First-principles data

Calculations on BaSrGa3 [Cmcm] with DFT-r2SCAN yield an E_hull of 20 meV/atom, a cohesive energy of the solid of 3.01 eV per atom, a density of states at the Fermi energy of 0.69 per eV per atom, a bare electronic specific heat coefficient γ of 8.15 mJ/(mol K²) and a calculated density of 4.84 g/cm^3.

With DFT-r2SCAN, we obtain for La₂Zn₂Sn [#127] an E_hull of 77 meV/atom, a cohesive energy of the solid of 3.37 eV per atom, a density of states at the Fermi energy of 0.51 per eV per atom, a bare electronic specific heat coefficient γ of 6.00 mJ/(mol K²), a calculated density of 6.82 g/cm^3 and a formation energy per atom including spin-orbit coupling of -0.562 eV per atom.

With DFT-r2SCAN, we obtain for SrMgGa [#12] an E_hull of 35 meV/atom, a cohesive energy of the solid of 2.46 eV per atom, a density of states at the Fermi energy of 0.58 per eV per atom, a bare electronic specific heat coefficient γ of 4.11 mJ/(mol K²) and a calculated density of 3.60 g/cm^3.

Calculations on CaZr₂H₇ [#107] with DFT-r2SCAN yield an E_hull of 0.0 meV/atom, a cohesive energy of the solid of 3.59 eV per atom, a density of states at the Fermi energy of 0.06 per eV per atom, a bare electronic specific heat coefficient γ of 1.4 mJ/(mol K²) and a calculated density of 4.19 g/cm^3.

With r2SCAN+rVV10, we obtain for Ba₂Sr₄Sb₃O₂ [#139] an E_hull of 90 meV/atom, a cohesive energy of the solid of 4.27 eV per atom, a density of states at the Fermi energy of 0.48 per eV per atom, a bare electronic specific heat coefficient γ of 12.5 mJ/(mol K²), a calculated density of 4.91 g/cm^3 and a formation energy per atom including spin-orbit coupling of -1.883 eV per atom.

With DFT-r2SCAN, we obtain for Sc₃Ni₈Sb [#160] an E_hull of 94 meV/atom, a cohesive energy of the solid of 4.74 eV per atom, a density of states at the Fermi energy of 0.76 per eV per atom, a bare electronic specific heat coefficient γ of 21.6 mJ/(mol K²), a calculated density of 7.49 g/cm^3 and a formation energy per atom including spin-orbit coupling of -0.422 eV per atom.

Calculations on Ba₅Pd₂Bi [#140] with DFT-r2SCAN yield an E_hull of 37 meV/atom, a cohesive energy of the solid of 3.25 eV per atom, a density of states at the Fermi energy of 0.85 per eV per atom, a bare electronic specific heat coefficient γ of 16.00 mJ/(mol K²), a calculated density of 6.02 g/cm^3 and a formation energy per atom including spin-orbit coupling of -0.661 eV per atom.

Measurements on In2Se (phase not stated) find a density of 6.17 g/cm³. Calculations on indium(I) selenide (In₂Se) [#164] with r2SCAN+rVV10 yield an E_hull of 49 meV/atom, a cohesive energy of the solid of 3.05 eV per atom, a density of states at the Fermi energy of 0.29 per eV per atom, a bare electronic specific heat coefficient γ of 2.07 mJ/(mol K²) and a calculated density of 6.41 g/cm^3.

Experimentally, La5Si4 (P41212) has a density of 5.372 g/cm³ (X-ray). Calculations on La5Si4 [P41212] with DFT-r2SCAN yield an E_hull of 6 meV/atom, a cohesive energy of the solid of 5.03 eV per atom, a density of states at the Fermi energy of 0.71 per eV per atom, a bare electronic specific heat coefficient γ of 14.94 mJ/(mol K²) and a calculated density of 5.25 g/cm^3.

Calculations on Sr₂Ca₆La [#187] with DFT-r2SCAN yield an E_hull of 54 meV/atom, a cohesive energy of the solid of 2.17 eV per atom, a density of states at the Fermi energy of 0.67 per eV per atom, a bare electronic specific heat coefficient γ of 14.31 mJ/(mol K²) and a calculated density of 2.24 g/cm^3.

Calculations on La₂GaSn [#38] with DFT-r2SCAN yield an E_hull of 29 meV/atom, a cohesive energy of the solid of 4.32 eV per atom, a density of states at the Fermi energy of 0.45 per eV per atom, a bare electronic specific heat coefficient γ of 4.24 mJ/(mol K²), a calculated density of 6.38 g/cm^3 and a formation energy per atom including spin-orbit coupling of -0.837 eV per atom.

Calculations on LaCo₃P₂ [#59] with DFT-r2SCAN yield an E_hull of 73 meV/atom, a cohesive energy of the solid of 4.92 eV per atom, a density of states at the Fermi energy of 0.54 per eV per atom, a bare electronic specific heat coefficient γ of 7.62 mJ/(mol K²) and a calculated density of 7.44 g/cm^3.

Calculations on LaScNi2Al4 [Amm2] with DFT-r2SCAN yield an E_hull of 71 meV/atom, a cohesive energy of the solid of 4.53 eV per atom, a density of states at the Fermi energy of 0.62 per eV per atom, a bare electronic specific heat coefficient γ of 11.68 mJ/(mol K²) and a calculated density of 4.77 g/cm^3.

Calculations on Sr₂AuZn₄Al₃ [#115] with DFT-r2SCAN yield an E_hull of 83 meV/atom, a cohesive energy of the solid of 2.69 eV per atom, a density of states at the Fermi energy of 0.51 per eV per atom, a bare electronic specific heat coefficient γ of 11.9 mJ/(mol K²), a calculated density of 5.70 g/cm^3 and a formation energy per atom including spin-orbit coupling of -0.330 eV per atom.

With DFT-r2SCAN, we obtain for MnPu₂N₂Te₂ [#12] an E_hull of 0.0 meV/atom, a cohesive energy of the solid of 4.69 eV per atom, a density of states at the Fermi energy of 0.34 per eV per atom, a bare electronic specific heat coefficient γ of 5.67 mJ/(mol K²), a calculated density of 9.57 g/cm^3 and a formation energy per atom including spin-orbit coupling of -1.304 eV per atom.

Calculations on URh2B2C [I4/mmm] with DFT-r2SCAN yield an E_hull of 0.0 meV/atom, a cohesive energy of the solid of 6.62 eV per atom, a density of states at the Fermi energy of 0.27 per eV per atom, a bare electronic specific heat coefficient γ of 3.84 mJ/(mol K²), a calculated density of 10.73 g/cm^3 and a formation energy per atom including spin-orbit coupling of -0.567 eV per atom.

With DFT-r2SCAN, we obtain for Sr₇Al₄Ge₉ [#42] an E_hull of 38 meV/atom, a cohesive energy of the solid of 3.66 eV per atom, a density of states at the Fermi energy of 0.37 per eV per atom, a bare electronic specific heat coefficient γ of 17.4 mJ/(mol K²) and a calculated density of 4.37 g/cm^3.

Calculations on Nb₃AuGa₂ [#65] with DFT-r2SCAN yield an E_hull of 85 meV/atom, a cohesive energy of the solid of 5.03 eV per atom, a density of states at the Fermi energy of 0.39 per eV per atom, a bare electronic specific heat coefficient γ of 5.46 mJ/(mol K²), a calculated density of 10.18 g/cm^3 and a formation energy per atom including spin-orbit coupling of -0.309 eV per atom.

With DFT-r2SCAN, we obtain for VMn₃Ru₄ [#47] an E_hull of 0.0 meV/atom, a cohesive energy of the solid of 5.15 eV per atom, a density of states at the Fermi energy of 0.52 per eV per atom, a bare electronic specific heat coefficient γ of 9.68 mJ/(mol K²) and a calculated density of 9.57 g/cm^3.

Calculations on Pd₂PtAg₂Au₂ [#12] with DFT-r2SCAN yield an E_hull of 39 meV/atom, a cohesive energy of the solid of 3.85 eV per atom, a density of states at the Fermi energy of 0.44 per eV per atom, a bare electronic specific heat coefficient γ of 7.28 mJ/(mol K²), a calculated density of 14.82 g/cm^3 and a formation energy per atom including spin-orbit coupling of -0.069 eV per atom.

Calculations on Y₃Au₄Zn₄ [#71] with DFT-r2SCAN yield an E_hull of 19 meV/atom, a cohesive energy of the solid of 3.57 eV per atom, a density of states at the Fermi energy of 0.49 per eV per atom, a bare electronic specific heat coefficient γ of 12.8 mJ/(mol K²), a calculated density of 9.91 g/cm^3 and a formation energy per atom including spin-orbit coupling of -0.696 eV per atom.

With DFT-r2SCAN, we obtain for Sc₂MnIr₃ [#194] an E_hull of 74 meV/atom, a cohesive energy of the solid of 6.27 eV per atom, a density of states at the Fermi energy of 0.65 per eV per atom, a bare electronic specific heat coefficient γ of 9.18 mJ/(mol K²), a calculated density of 12.29 g/cm^3 and a formation energy per atom including spin-orbit coupling of -0.838 eV per atom.

With DFT-r2SCAN, we obtain for Ta₂MoPt [#123] an E_hull of 82 meV/atom, a cohesive energy of the solid of 7.19 eV per atom, a density of states at the Fermi energy of 0.77 per eV per atom, a bare electronic specific heat coefficient γ of 7.24 mJ/(mol K²), a calculated density of 16.34 g/cm^3 and a formation energy per atom including spin-orbit coupling of -0.392 eV per atom.

Calculations on CsRhGe [#129] with r2SCAN+rVV10 yield an E_hull of 0.0 meV/atom, a cohesive energy of the solid of 3.98 eV per atom, a density of states at the Fermi energy of 0.38 per eV per atom, a bare electronic specific heat coefficient γ of 2.70 mJ/(mol K²) and a calculated density of 4.85 g/cm^3.